Hf5NbIn2 (space group I4/mmm) by r2SCAN meta-GGA => magnitude of the In quadrupole coupling constant 236 MHz, maximum indium nuclear quadrupole resonance (NQR) frequency 39.4 MHz
orthorhombic Sn3Pt2NiCeLa2 (space group Amm2, no. 38) by r2SCAN meta-GGA => magnitude of the Ni quadrupole coupling constant 10.3 MHz, maximum nickel nuclear quadrupole resonance (NQR) frequency 5.18 MHz
tetragonal Ru4BaSi4 (space group P42/n, no. 86) by r2SCAN meta-GGA => magnitude of the Ru quadrupole coupling constant 26.4 MHz, maximum ruthenium nuclear quadrupole resonance (NQR) frequency 7.11 MHz, electric field gradient (EFG) Vzz at silicon nuclei 4.99 ×10²¹ V/m², EFG asymmetry (Si) 0.88
tetragonal Pt9CrSb2 (space group P4/mmm, no. 123) by r2SCAN meta-GGA => magnitude of the Sb quadrupole coupling constant 18.2 MHz, maximum antimony nuclear quadrupole resonance (NQR) frequency 5.46 MHz
orthorhombic Th2Cs2Se5 (space group Cmce, no. 64) by r2SCAN+rVV10 => magnitude of the Th quadrupole coupling constant 536 MHz, maximum thorium nuclear quadrupole resonance (NQR) frequency 158 MHz
orthorhombic BaCsAs (space group Pnma, no. 62) by r2SCAN+rVV10 => magnitude of the Ba quadrupole coupling constant 41.0 MHz, maximum barium nuclear quadrupole resonance (NQR) frequency 21.0 MHz, electric field gradient (EFG) Vzz at arsenic nuclei 1.99 ×10²¹ V/m², EFG asymmetry (As) 0.18, magnitude of the As quadrupole coupling constant 15.0 MHz, maximum arsenic nuclear quadrupole resonance (NQR) frequency 7.53 MHz
K2AgVS4 (space group Fddd) by r2SCAN+rVV10 => magnitude of the S quadrupole coupling constant 6.96 MHz, maximum sulfur nuclear quadrupole resonance (NQR) frequency 4.00 MHz
orthorhombic AlZn2Hf2 (space group Cmmm, no. 65) by r2SCAN meta-GGA => magnitude of the Zn quadrupole coupling constant 11.4 MHz, maximum zinc nuclear quadrupole resonance (NQR) frequency 3.26 MHz, electric field gradient (EFG) Vzz at aluminum nuclei -1.88 ×10²¹ V/m², EFG asymmetry (Al) 0.80, magnitude of the Al quadrupole coupling constant 6.67 MHz, maximum aluminum nuclear quadrupole resonance (NQR) frequency 1.82 MHz
hexagonal ReZrSi (space group P-62m, no. 189) by r2SCAN meta-GGA => magnitude of the Re quadrupole coupling constant 932 MHz, maximum rhenium nuclear quadrupole resonance (NQR) frequency 279 MHz
ScHfCu4 (space group P4/mmm) by r2SCAN meta-GGA => magnitude of the Hf quadrupole coupling constant 469 MHz, maximum hafnium nuclear quadrupole resonance (NQR) frequency 100 MHz
PbFeMo2O8 (space group C2/m) by r2SCAN+U => magnitude of the Mo quadrupole coupling constant 3.16 MHz, maximum molybdenum nuclear quadrupole resonance (NQR) frequency 0.948 MHz
tetragonal PtSrN (space group P4/mmm, no. 123) by r2SCAN meta-GGA => magnitude of the N quadrupole coupling constant 0.391 MHz, maximum nitrogen nuclear quadrupole resonance (NQR) frequency 0.293 MHz
rhombohedral V2Ca2SrO8 (space group R-3, no. 148) by r2SCAN meta-GGA => magnitude of the Ca quadrupole coupling constant 2.16 MHz, maximum calcium nuclear quadrupole resonance (NQR) frequency 0.462 MHz, electric field gradient (EFG) Vzz at vanadium nuclei -0.26 ×10²¹ V/m², EFG asymmetry (V) 0.00, magnitude of the V quadrupole coupling constant 0.323 MHz, maximum vanadium nuclear quadrupole resonance (NQR) frequency 0.069 MHz
KNaZnS2 (space group C2/c) by r2SCAN+rVV10 => magnitude of the Na quadrupole coupling constant 1.83 MHz, maximum sodium nuclear quadrupole resonance (NQR) frequency 0.956 MHz, electric field gradient (EFG) Vzz at zinc nuclei -3.11 ×10²¹ V/m², EFG asymmetry (Zn) 0.13, magnitude of the Zn quadrupole coupling constant 9.19 MHz, maximum zinc nuclear quadrupole resonance (NQR) frequency 2.75 MHz
orthorhombic GaFe14V (space group Cmmm, no. 65) by r2SCAN meta-GGA => magnitude of the Ga quadrupole coupling constant 3.77 MHz, maximum gallium nuclear quadrupole resonance (NQR) frequency 2.09 MHz
tetragonal AlCuGeTe4 (space group I-4, no. 82) by r2SCAN+rVV10 => magnitude of the Al quadrupole coupling constant 0.841 MHz, maximum aluminum nuclear quadrupole resonance (NQR) frequency 0.252 MHz, electric field gradient (EFG) Vzz at germanium nuclei 0.064 ×10²¹ V/m², EFG asymmetry (Ge) 0.00, magnitude of the Ge quadrupole coupling constant 0.302 MHz, maximum germanium nuclear quadrupole resonance (NQR) frequency 0.050 MHz